First-principles data

## SrTiB2O6 (space group R-3), conduction-band electrons
r2SCAN+SOC results
Seebeck coefficient at 600 K (doping 1e+18 per cm³): -808 μV/K
Seebeck coefficient at 600 K (doping 1e+19 per cm³): -609 μV/K
Seebeck coefficient at 600 K (doping 1e+20 per cm³): -412 μV/K
Seebeck coefficient at 600 K (doping 1e+21 per cm³): -226 μV/K

## GaS2 (space group P-1), electrons
HSE06+SOC results
Seebeck coefficient at 600 K (doping 1e+18 per cm³): -585 μV/K
Seebeck coefficient at 600 K (doping 1e+19 per cm³): -390 μV/K
Seebeck coefficient at 600 K (doping 1e+20 per cm³): -216 μV/K
Seebeck coefficient at 600 K (doping 1e+21 per cm³): -72 μV/K

## Pt2Ge3 (space group Pnma), conduction-band electrons
r2SCAN+SOC results
remark: The undoped crystal's own electrons and holes change the coefficient by 10 μV/K or more up to 10²¹ per cm³ at 300 K, up to 10²¹ at 600 K and up to 10²¹ at 900 K, and the second set's often at heavier doping and lower temperature too. Those values hang on the overlap, and on giving electrons and holes the same relaxation time
Seebeck coefficient at 600 K (doping 1e+18 per cm³): -5 μV/K
Seebeck coefficient at 600 K (doping 1e+19 per cm³): -5 μV/K
Seebeck coefficient at 600 K (doping 1e+20 per cm³): -5 μV/K
Seebeck coefficient at 600 K (doping 1e+21 per cm³): -4 μV/K

## alpha-Bi2O2(SeO3) (space group Aem2), holes
r2SCAN+SOC results
Seebeck coefficient at 600 K (doping 1e+18 per cm³): 687 μV/K
Seebeck coefficient at 600 K (doping 1e+19 per cm³): 488 μV/K
Seebeck coefficient at 600 K (doping 1e+20 per cm³): 290 μV/K
Seebeck coefficient at 600 K (doping 1e+21 per cm³): 98 μV/K

## Bi3AsTe6 (space group R3m), conduction-band electrons
r2SCAN+SOC results
remark: The undoped crystal's own electrons and holes change the coefficient by 10 μV/K or more up to 10¹⁹ per cm³ at 300 K, up to 10¹⁹ at 600 K and up to 10²⁰ at 900 K, and the second set's often at heavier doping and lower temperature too. Those values, of which some even have their sign reversed, hang on the gap, and on giving electrons and holes the same relaxation time. r2SCAN usually makes a gap too narrow. HSE06 gives these bands a gap of 0.07 eV
Seebeck coefficient at 600 K (doping 1e+20 per cm³): -101 μV/K

## In2SrSe2S2 (space group Cccm), valence-band holes
HSE06+SOC results
Seebeck coefficient at 600 K (doping 1e+18 per cm³): 678 μV/K
Seebeck coefficient at 600 K (doping 1e+19 per cm³): 480 μV/K
Seebeck coefficient at 600 K (doping 1e+20 per cm³): 286 μV/K
Seebeck coefficient at 600 K (doping 1e+21 per cm³): 114 μV/K

## InTeSe3 (space group P2_1/m), valence-band holes
HSE06+SOC results
Seebeck coefficient at 600 K (doping 1e+18 per cm³): 7 μV/K
Seebeck coefficient at 600 K (doping 1e+19 per cm³): 7 μV/K
Seebeck coefficient at 600 K (doping 1e+20 per cm³): 10 μV/K
Seebeck coefficient at 600 K (doping 1e+21 per cm³): 34 μV/K

## Nd2O2(O2) (space group C2/m), electrons
HSE results
Seebeck coefficient at 600 K (doping 1e+18 per cm³): -634 μV/K
Seebeck coefficient at 600 K (doping 1e+19 per cm³): -436 μV/K
Seebeck coefficient at 600 K (doping 1e+20 per cm³): -245 μV/K

## Nb2O3 (space group R-3), conduction-band electrons
r2SCAN+SOC results
remark: The undoped crystal's own electrons and holes change the coefficient by 10 μV/K or more up to 10¹⁹ per cm³ at 300 K, up to 10²¹ at 600 K and up to 10²¹ at 900 K, and the second set's often at heavier doping and lower temperature too. Those values, of which some even have their sign reversed, hang on the gap, and on giving electrons and holes the same relaxation time. r2SCAN usually makes a gap too narrow. HSE06 gives these bands a gap of 0.49 eV; The electrons are so heavy that they may hop rather than move in bands, which the calculation assumes
Seebeck coefficient at 600 K (doping 1e+18 per cm³): 179 μV/K
Seebeck coefficient at 600 K (doping 1e+19 per cm³): 171 μV/K
Seebeck coefficient at 600 K (doping 1e+20 per cm³): 11 μV/K
Seebeck coefficient at 600 K (doping 1e+21 per cm³): -216 μV/K

## In4IrCa (space group Pmma), valence-band holes
HSE06+SOC results
Seebeck coefficient at 600 K (doping 1e+18 per cm³): 2 μV/K
Seebeck coefficient at 600 K (doping 1e+19 per cm³): 2 μV/K
Seebeck coefficient at 600 K (doping 1e+20 per cm³): 1 μV/K
Seebeck coefficient at 600 K (doping 1e+21 per cm³): -2 μV/K

## Sr2LaBiO6 (space group R-3), electrons
HSE06+SOC results
Seebeck coefficient at 600 K (doping 1e+18 per cm³): -629 μV/K
Seebeck coefficient at 600 K (doping 1e+19 per cm³): -432 μV/K
Seebeck coefficient at 600 K (doping 1e+20 per cm³): -240 μV/K
Seebeck coefficient at 600 K (doping 1e+21 per cm³): -92 μV/K

## SrGa2P4O14 (space group P-1), valence-band holes
HSE06+SOC results
remark: The holes are so heavy that they may hop rather than move in bands, which the calculation assumes
Seebeck coefficient at 600 K (doping 1e+18 per cm³): 780 μV/K
Seebeck coefficient at 600 K (doping 1e+19 per cm³): 582 μV/K
Seebeck coefficient at 600 K (doping 1e+20 per cm³): 384 μV/K
Seebeck coefficient at 600 K (doping 1e+21 per cm³): 189 μV/K

## SnSr2S3 (space group Immm), conduction-band electrons
r2SCAN+SOC results
Seebeck coefficient at 600 K (doping 1e+18 per cm³): -622 μV/K
Seebeck coefficient at 600 K (doping 1e+19 per cm³): -424 μV/K
Seebeck coefficient at 600 K (doping 1e+20 per cm³): -233 μV/K
Seebeck coefficient at 600 K (doping 1e+21 per cm³): -71 μV/K

## C3H4KN7O (space group P21), holes
HSE06+SOC results
remark: The holes are so heavy that they may hop rather than move in bands, which the calculation assumes
Seebeck coefficient at 600 K (doping 1e+18 per cm³): 775 μV/K
Seebeck coefficient at 600 K (doping 1e+19 per cm³): 576 μV/K
Seebeck coefficient at 600 K (doping 1e+20 per cm³): 378 μV/K
Seebeck coefficient at 600 K (doping 1e+21 per cm³): 178 μV/K

## Sr3B2S6 (space group C2/c), valence-band holes
r2SCAN+SOC results
Seebeck coefficient at 600 K (doping 1e+18 per cm³): 700 μV/K
Seebeck coefficient at 600 K (doping 1e+19 per cm³): 502 μV/K
Seebeck coefficient at 600 K (doping 1e+20 per cm³): 304 μV/K
Seebeck coefficient at 600 K (doping 1e+21 per cm³): 113 μV/K

## SnLi2TeO6 (space group Pnn2), conduction-band electrons
r2SCAN+SOC results
Seebeck coefficient at 600 K (doping 1e+18 per cm³): -483 μV/K
Seebeck coefficient at 600 K (doping 1e+19 per cm³): -288 μV/K
Seebeck coefficient at 600 K (doping 1e+20 per cm³): -117 μV/K

## Cs7Au5O2 (space group Immm), holes
r2SCAN+SOC results
remark: The undoped crystal's own electrons and holes change the coefficient by 10 μV/K or more up to 10¹⁹ per cm³ at 900 K, and the second set's often at heavier doping and lower temperature too. Those values, of which some even have their sign reversed, hang on the gap, and on giving electrons and holes the same relaxation time. r2SCAN usually makes a gap too narrow. HSE06 gives these bands a gap of 1.71 eV
Seebeck coefficient at 600 K (doping 1e+18 per cm³): 669 μV/K
Seebeck coefficient at 600 K (doping 1e+19 per cm³): 474 μV/K
Seebeck coefficient at 600 K (doping 1e+20 per cm³): 274 μV/K
Seebeck coefficient at 600 K (doping 1e+21 per cm³): 65 μV/K

## Ag2P2O5F2 (space group C2/c), conduction-band electrons
HSE06+SOC results
Seebeck coefficient at 600 K (doping 1e+18 per cm³): -493 μV/K
Seebeck coefficient at 600 K (doping 1e+19 per cm³): -298 μV/K
Seebeck coefficient at 600 K (doping 1e+20 per cm³): -124 μV/K

## AlCuGeS4 (space group I-4), conduction-band electrons
r2SCAN+SOC results
Seebeck coefficient at 600 K (doping 1e+18 per cm³): -609 μV/K
Seebeck coefficient at 600 K (doping 1e+19 per cm³): -412 μV/K
Seebeck coefficient at 600 K (doping 1e+20 per cm³): -233 μV/K
Seebeck coefficient at 600 K (doping 1e+21 per cm³): -110 μV/K

## NdLi3Sb2 (space group P-3m1), valence-band holes
r2SCAN+SOC results
remark: The undoped crystal's own electrons and holes change the coefficient by 10 μV/K or more up to 10¹⁹ per cm³ at 300 K, up to 10²⁰ at 600 K and up to 10²⁰ at 900 K, and the second set's often at heavier doping and lower temperature too. Those values, of which some even have their sign reversed, hang on the overlap, and on giving electrons and holes the same relaxation time. r2SCAN can close a real gap. In the DFT code and without spin-orbit coupling, HSE06 gives these bands a gap of 0.07 eV
Seebeck coefficient at 600 K (doping 1e+18 per cm³): -35 μV/K
Seebeck coefficient at 600 K (doping 1e+19 per cm³): -27 μV/K
Seebeck coefficient at 600 K (doping 1e+20 per cm³): 53 μV/K
Seebeck coefficient at 600 K (doping 1e+21 per cm³): 43 μV/K

## CuAsO3 (space group R-3), conduction-band electrons
HSE06+SOC results
Seebeck coefficient at 600 K (doping 1e+18 per cm³): -407 μV/K
Seebeck coefficient at 600 K (doping 1e+19 per cm³): -217 μV/K
Seebeck coefficient at 600 K (doping 1e+20 per cm³): -72 μV/K

## CaSi2B2O8 (space group P-1), valence-band holes
HSE06+SOC results
Seebeck coefficient at 600 K (doping 1e+18 per cm³): 714 μV/K
Seebeck coefficient at 600 K (doping 1e+19 per cm³): 516 μV/K
Seebeck coefficient at 600 K (doping 1e+20 per cm³): 318 μV/K
Seebeck coefficient at 600 K (doping 1e+21 per cm³): 126 μV/K

## YbPo (space group Fm-3m), holes
r2SCAN+SOC results
remark: The undoped crystal's own electrons and holes change the coefficient by 10 μV/K or more up to 10²¹ per cm³ at 300 K, up to 10²¹ at 600 K and up to 10²¹ at 900 K, and the second set's often at heavier doping and lower temperature too. Those values, of which some even have their sign reversed, hang on the overlap, and on giving electrons and holes the same relaxation time. r2SCAN can close a real gap. HSE06 gives these bands a gap of 0.45 eV; The holes are so heavy that they may hop rather than move in bands, which the calculation assumes
Seebeck coefficient at 600 K (doping 1e+18 per cm³): -76 μV/K
Seebeck coefficient at 600 K (doping 1e+19 per cm³): -76 μV/K
Seebeck coefficient at 600 K (doping 1e+20 per cm³): -77 μV/K
Seebeck coefficient at 600 K (doping 1e+21 per cm³): -86 μV/K

## HoOF (space group R-3m), valence-band holes
r2SCAN+SOC results
Seebeck coefficient at 600 K (doping 1e+18 per cm³): 782 μV/K
Seebeck coefficient at 600 K (doping 1e+19 per cm³): 583 μV/K
Seebeck coefficient at 600 K (doping 1e+20 per cm³): 385 μV/K
Seebeck coefficient at 600 K (doping 1e+21 per cm³): 187 μV/K